Calculations on C6H10ClNO2 (P-1) with PBEsol+D3(BJ) yield a calculated band-gap energy of 5.09 eV.
Calculations on In3GaP2Sb2 (R3m) with DFT-LDA yield a calculated band-gap energy of 0.00 eV.
With HSE06 hybrid DFT, we obtain for CaGa2S2Se2 (Cccm) (in the SrGa2S2Se2 lattice) a calculated band-gap energy of 3.23 eV.
Calculations on cubic SrSnO3 (Pm-3m) with DFT (PBEsol) yield a calculated band-gap energy of 1.30 eV. Measurements on SrSnO3 (perovskite, Pnma) find an optical gap of 4.06 eV.
Calculations on C8H10FeN4O6S2 (P-1) with HSE06 hybrid DFT yield a calculated band-gap energy of 3.33 eV.
With DD-r2SCANH+SOC, we obtain for barium difluoride (P4/nmm) (uniaxial [110] strain of -0.5%) a calculated band-gap energy of 11.25 eV. As measured, unstrained BaF2 (Fm-3m) has a band gap of 10.5 eV.
Calculations on a (100) film of VRh8 (about 8 Å thick ({110} on the underlying cubic axes), with Ni for the outermost Rh) with r2SCAN meta-GGA (remark: doubtful) yield a calculated band-gap energy of 0.00 eV.
Calculations on InNb4Te4Se4 (R3m) with HSE06 hybrid DFT yield a calculated band-gap energy of 0.96 eV.
Calculations on LaInS3 (P21/m) with HSE06 hybrid DFT yield a calculated band-gap energy of 2.81 eV.
With an optimally tuned hybrid with spin-orbit coupling, we obtain for Rb2Si4O9 (P-1) a calculated band-gap energy of 8.50 eV.
Calculations on (N2H5)4(P4O12) (P-1) with HSE06 hybrid DFT yield a calculated band-gap energy of 6.94 eV.
With HSE06 hybrid DFT, we obtain for Sr3Fe2MoO9 (C2/m) a calculated band-gap energy of 2.28 eV.
With HSE06@PBE, we obtain for Ga3Al5As8 (Cm) (uniaxial [001] strain of +2.25%) a calculated band-gap energy of 1.64 eV.
Calculations on YCuS2 (P2/m) with HSE06 hybrid DFT yield a calculated band-gap energy of 2.13 eV.
Calculations on the (001) La3GeS2 surface (Immm) (12.5 Å thick) with r2SCAN+rVV10 yield a calculated band-gap energy of 0.00 eV.
Calculations on InGa2AlS6 (C2/c) with HSE06 hybrid DFT yield a calculated band-gap energy of 2.28 eV.